First-principles data

rhombohedral Ga₅P₃As₂ (R3m, No. 160) | PBEsol+D3(BJ) | conventional cell volume (hexagonal axes): 628.3 Å³ | number of formula units Z: 3
LuZnIn2 (P4/mmm) | PBEsol | unit cell volume (4 atoms): 83.24 Å³
InCrSe3 (Pnma) | r2SCAN+rVV10 | unit-cell volume: 518.8 Å³ | number of formula units Z: 4
tetragonal MgCoNi₂C (P4/mmm, No. 123) | SevenNet-0 (machine-learned potential) | unit cell volume: 55.13 Å³ | number of atoms in the cell: 5 | volume per atom: 11.03 Å³
monoclinic Mg₂GeSiN₄ (Pc, No. 7) | r2SCAN | cell volume V: 178.3 Å³ | number of formula units Z: 2
tetragonal lutetium oxybromide (P4/nmm, No. 129) | r2SCAN+rVV10 | cell volume (6 atoms): 116.3 Å³
TiCu3P2 (P2/m) | r2SCAN+rVV10 | conventional cell volume: 415.2 Å³ | number of atoms in the cell: 30
tetragonal Ba₂YCu₃O₈ (P4/mmm, No. 123) | PBEsol | conventional cell volume: 169.5 Å³ | number of formula units Z: 1
Sr2TiAlO6 (Fm-3m) | HSE12+SOC | unit cell volume: 451.1 Å³ | number of formula units Z: 4
K3NaAg2Te3 (Amm2) | PBEsol | unit cell volume (18 atoms): 517.0 Å³ | volume per atom: 28.72 Å³
hexagonal Pd₂Si₃ (P6₃/mmc, No. 194) | r2SCAN | volume of the conventional unit cell: 157.4 Å³ | number of formula units Z: 2
Cd4SSeTe2 (R3m) | Stillinger-Weber (force field) | unit cell volume (hexagonal axes): 718.3 Å³ | number of atoms in the cell: 24